First-principles data

Calculations on rhombohedral intermetallic Pt3Au2Ga2 in R-3m with PBEsol yield a unit cell volume (hexagonal axes, Z = 3) of 340.0 Å³.